formula & symmetry & case & functional & remark & result \\
\hline
V(BF4)2 & C2/m & - & r²SCAN+U+rVV10 & - & heat of formation -3.00 eV per atom \\
AcFePdH₆ & P-6m2, No. 187 & - & hybrid DFT (HSE06) & - & theoretical electronic band gap 0.00 eV \\
NaInWF₆ & P-31c, No. 163 & - & r²SCAN+U & - & average Bader volume per Na atom 8.4 Å³; average Bader volume per In atom 31.2 Å³; average Bader volume per W atom 11.3 Å³; average Bader volume per F atom 17.5 Å³ \\
Cs₃NdCr₃O₁₂ & C2/c, No. 15 & - & DFT (r2SCAN) & 4f levels left out & E_above_hull 0.0 meV/atom; theoretical density 4.07 g/cm^3 \\
NiAu₂Cu₅ & Pmmm, No. 47 & - & PET-OMat-S (machine-learned potential) & without LO-TO splitting & highest-frequency Γ mode without LO–TO splitting 239 cm⁻¹ \\
In4AlPAs4 & Imm2 & at 4.5 GPa & CHGNet 0.3.0 (machine-learned potential) & - & lowest optical-branch frequency at the BZ center (negative for an imaginary mode) -33.53 cm⁻¹ \\
BaZnSiS4 & Ama2 & - & DFT (r2SCAN) & - & ε_inf 4.52 \\
Li₉Mo₁₃O₂₄ & C2/m, No. 12 & - & r²SCAN+U & - & heat of formation -1.99 eV per atom \\
La₂CuAu₃Zn₄ & P-4m2, No. 115 & - & DFT (r2SCAN) & - & C_abs/V of a small sphere in water (400–700 nm) 27 μm²/μm³; C_abs/V of a small sphere in water (700–1350 nm) 4.0 μm²/μm³ \\
CsMg₃CdP₃ & Pmm2, No. 25 & - & hybrid DFT (HSE06) & - & theoretical electronic band gap 1.90 eV \\
TiNi₉Sb₂ & P4/mmm, No. 123 & V(Ti) (q = 0), periodic cell with 48 atoms & DFT (r2SCAN) & doubtful: the average over energy may be far from the value at the Fermi level itself, and can even change the other way & density of states within about 0.4 eV of the Fermi energy 0.689 states/eV per atom \\
Sr₃MoN₄ & Pbca, No. 61 & - & hybrid DFT (HSE06) & - & magnetization M 0.00 μ_B/atom \\
YCdIO₆ & P-31c, No. 163 & - & r²SCAN shifted to the HSE06 gap & - & refractive index for 589 nm light polarised normal to the c axis 1.98; refractive index at 589 nm for light polarized along c 1.90 \\
KNaAuBi & P21/m & - & r²SCAN+rVV10 & - & E_above_hull 0.0 meV/atom; atomisation energy per atom 2.56 eV per atom; theoretical density 6.53 g/cm^3; formation enthalpy with spin-orbit coupling -0.431 eV per atom \\
NaCuPuS₃ & Cmcm, No. 63 & - & DFT (r2SCAN) & - & E_above_hull 0.0 meV/atom; atomisation energy per atom 4.26 eV per atom; theoretical density 5.49 g/cm^3; formation enthalpy with spin-orbit coupling -1.426 eV per atom \\
BaSrFe₄O₈ & P-31m, No. 162 & Ba_Sr + Sr_Ba antisite pair, charge: 0 & r²SCAN+U & - & close anti-site pair energy 0.99 eV \\